Computed values

| compound | symmetry | theory | result |
|---|---|---|---|
| KC2O2 | C2/m | DFT (PBEsol) | unit cell volume (Z = 4) 322.7 Å³ |
| NiWTa2 | P4/mmm | hybrid DFT (HSE06) | volume of the conventional unit cell (4 atoms) 62.30 Å³; volume per atom 15.57 Å³ |
| Pb3SnSe4 | I-42m | DFT (r2SCAN) | unit cell volume (Z = 2) 512.7 Å³; volume per atom 32.04 Å³ |
| Ti2Ge | Fmmm | hybrid DFT (HSE06) | cell volume 384.5 Å³; number of formula units Z 8 |
| AuK2BrCl3 | Amm2 | DFT (PBEsol) | conventional cell volume (Z = 2) 417.9 Å³; volume per atom 29.85 Å³ |
| Bi4Se5S | C2/m | r2SCAN+rVV10 | volume of the conventional unit cell 594.4 Å³; number of formula units Z 2 |
| CdMg4SSe4 | Imm2 | r2SCAN+D3(BJ) | unit cell volume 512.5 Å³; number of formula units Z 2; volume per atom 25.63 Å³ |
| 2H-NbTe2 | P63/mmc | r2SCAN+rVV10 | unit cell volume 164.7 Å³; number of formula units Z 2 |
| Zr3Sc2Zn | P4/mmm | vdW-DF3-opt2 | volume of the unit cell 127.3 Å³; number of atoms in the cell 6 |
| Al5Rh6Hf | Cmmm | DFT (r2SCAN) | volume of the conventional unit cell (Z = 2) 334.8 Å³; volume per atom 13.95 Å³ |
| Heusler GaVNi2 | - | r2SCAN+D3 | unit cell volume (16 atoms) 186.2 Å³ |
| PtIn2 | Fm-3m | DFT (PBEsol) | unit-cell volume 258.9 Å³; number of formula units Z 4 |
| bcc SF6 | Im-3m | rev-vdW-DF2 | volume of the unit cell (14 atoms) 201.7 Å³ |
| ZrSnSe3S | Pmn21 | r2SCAN+rVV10 | volume of the unit cell 308.6 Å³; number of formula units Z 2; volume per atom 25.72 Å³ |
| BiCaLi | F-43m | DFT (LDA) | unit cell volume (12 atoms) 351.0 Å³; volume per atom 29.25 Å³ |
| CuAu2 | P63/mmc | PBE+D4 | conventional cell volume (6 atoms) 93.67 Å³ |